Calculated properties

When ordered Hf0.5Ti0.5Ni [P21/m, no. 11] is calculated with r2SCAN, the average Bader charge of Hf is 1.49 e, the average Bader charge of Ti is 1.33 e and the average Bader charge of Ni is -1.41 e. When Cs2Sr2IrO6 [C2/m, no. 12] is calculated with r2SCAN shifted to the HSE06 gap, the n at 589 nm along the indicatrix axis 42° from the crystallographic c axis is 2.17, the index of refraction at 589 nm along a principal axis tilted 27° from a is 2.21 and the n_b(589 nm) is 2.31.